HSE06 run on Na4O4C (space group P1, No. 1) finished: calculated energy gap = 3.27 eV
r2SCAN run on Al4Rh2Zr5 (space group Pbam, No. 55) finished: mean Zr Bader volume = 16.0 Å^3, mean Rh Bader volume = 24.3 Å^3, mean Al Bader volume = 19.5 Å^3
r2SCAN run on Mg2Ni3Sn (space group P63/mmc) finished: Bader partial charge averaged over Mg sites = 1.58 e, Bader partial charge averaged over Ni sites = -0.91 e, Bader partial charge averaged over Sn sites = -0.42 e
r2SCAN+rVV10 shifted to the HSE06 gap run on InBaSb (space group P3m1, No. 156) finished: static index of refraction (electronic only) = 4.26, high-frequency relative permittivity = 18.1, real refractive index (589 nm) = 3.93, Δn (long-wavelength limit) = 0.648, birefringence at 589 nm = 0.627, photon energy at which the direct absorption coefficient reaches 1 μm⁻¹ = 0.83 eV
HSE06+SOC run on Ti4La2O11 (space group C2/c, No. 15), conduction electrons (remark: The electrons are so heavy that they may hop rather than move in bands, which the calculation assumes) finished: Seebeck coefficient α for a doping density of 1e+18/cm³ at 900 K = -800 μV K⁻¹, Seebeck coefficient α for a doping density of 1e+19/cm³ at 900 K = -602 μV K⁻¹, Seebeck coefficient α for a doping density of 1e+20/cm³ at 900 K = -404 μV K⁻¹, Seebeck coefficient α for a doping density of 1e+21/cm³ at 900 K = -204 μV K⁻¹
r2SCAN run on Ru2CaSrSi4 (space group Pm, No. 6) finished: mean Sr Bader volume = 17.5 Å^3, mean Ca Bader volume = 13.6 Å^3, mean Ru Bader volume = 21.7 Å^3, mean Si Bader volume = 18.7 Å^3
r2SCAN+rVV10 run on InNaGeSe4 (space group P1, No. 1) finished: bulk elastic modulus = 22 GPa
PBEsol run on Bi2GeS (space group I-42d, No. 122), same cell size and shape as Tl2GeS finished: density of states within about 0.2 eV of the Fermi energy = 0.509 states/eV per atom
r2SCAN+rVV10 run on La2SbTe (space group R-3m, No. 166) finished: mean La Bader volume = 24.6 Å^3, mean Sb Bader volume = 44.1 Å^3, mean Te Bader volume = 43.8 Å^3
r2SCAN run on Ti3NbMn2 (space group P4/mmm) finished: ε″ (interband, 3 eV) = 24, ε″ (interband, 5 eV) = 11
PBEsol run on Ca2NCl (space group P63/mmc, No. 194) finished: cell volume per atom = 18.5 Å^3/atom
r2SCAN run on Zn3PtSr3 (space group C2/m, No. 12) finished: occupation n_5d per Pt atom = 9.5, E_F-referenced center of mass of the occupied Pt 5d partial DOS = -3.09 eV, occupation n_3d per Zn atom = 10, E_F-referenced center of mass of the occupied Zn 3d partial DOS = -7.36 eV